Simulation summary

formula; space group; functional; result
AsCeO3; P2_1/c; r²SCAN+U shifted to the HSE06 gap; "long-wavelength index of refraction 1.98; high-frequency relative permittivity 3.94; optical constant n at 589 nm 2.02; long-wavelength birefringence 0.045; birefringence at a wavelength of 589 nm 0.049; Abbe number 41"
La2O6PdRh; C2/m; r²SCAN shifted to the HSE06 gap; "long-wavelength index of refraction 2.73; high-frequency relative permittivity 7.43; optical constant n at 589 nm 3.30; long-wavelength birefringence 0.373; birefringence at a wavelength of 589 nm 1.117; photon energy at which the direct absorption coefficient reaches 1 μm⁻¹ 1.81 eV"
HgPaF6; Fm-3m; r²SCAN shifted to the HSE06 gap; "long-wavelength index of refraction 1.49; high-frequency relative permittivity 2.23; optical constant n at 589 nm 1.52; photon energy at which the direct absorption coefficient reaches 1 μm⁻¹ 4.19 eV; calculated blueshift of the absorption onset from the bandgap 2.59 eV; photon energy at which the direct absorption coefficient reaches 10 μm⁻¹ 4.23 eV"
O7RaU2; I4_1/amd; r²SCAN shifted to the HSE06 gap+SOC; "long-wavelength index of refraction 2.03; high-frequency relative permittivity 4.12; optical constant n at 589 nm 2.08; long-wavelength birefringence 0.249; birefringence at a wavelength of 589 nm 0.267; Abbe number 27"
SrAgBiS3; P21/m; r²SCAN+rVV10 shifted to the HSE06 gap; "long-wavelength index of refraction 2.78; high-frequency relative permittivity 7.71; optical constant n at 589 nm 3.07; long-wavelength birefringence 0.084; birefringence at a wavelength of 589 nm 0.138; photon energy at which the direct absorption coefficient reaches 1 μm⁻¹ 2.56 eV"
B5GdMgO10; P2_1/c; r²SCAN shifted to the HSE06 gap; "long-wavelength index of refraction 1.66; high-frequency relative permittivity 2.75; optical constant n at 589 nm 1.67; long-wavelength birefringence 0.024; birefringence at a wavelength of 589 nm 0.024; Abbe number 110"
Cl4I2PaTl2; C2/m; r²SCAN+rVV10 shifted to the HSE06 gap; "long-wavelength index of refraction 1.89; high-frequency relative permittivity 3.59; optical constant n at 589 nm 1.94; long-wavelength birefringence 0.148; birefringence at a wavelength of 589 nm 0.168; Abbe number 29"
I2P4S3; P-1; r²SCAN+rVV10 shifted to the HSE06 gap; "long-wavelength index of refraction 2.39; high-frequency relative permittivity 5.73; optical constant n at 589 nm 2.56; long-wavelength birefringence 0.162; birefringence at a wavelength of 589 nm 0.227; Abbe number 9.5"
C17H16N4; Pc; r²SCAN+rVV10 shifted to the HSE06 gap; "long-wavelength index of refraction 2.11; high-frequency relative permittivity 4.46; long-wavelength birefringence 0.968; birefringence at a wavelength of 589 nm 4.833; photon energy at which the direct absorption coefficient reaches 1 μm⁻¹ 1.86 eV"
NaYO2; R-3m; r²SCAN shifted to the HSE06 gap; "long-wavelength index of refraction 1.81; high-frequency relative permittivity 3.26; optical constant n at 589 nm 1.83; long-wavelength birefringence 0.087; birefringence at a wavelength of 589 nm 0.093; Abbe number 41"
Br6MnPuTl; P-31c; r²SCAN+U+rVV10 shifted to the HSE06 gap; "long-wavelength index of refraction 1.83; high-frequency relative permittivity 3.36; optical constant n at 589 nm 1.87; long-wavelength birefringence 0.028; birefringence at a wavelength of 589 nm 0.032; Abbe number 34"
BaCaClP; R3m; r²SCAN+rVV10 shifted to the HSE06 gap; "long-wavelength index of refraction 2.30; high-frequency relative permittivity 5.31; optical constant n at 589 nm 2.67; long-wavelength birefringence 0.034; birefringence at a wavelength of 589 nm 0.180; photon energy at which the direct absorption coefficient reaches 1 μm⁻¹ 2.17 eV"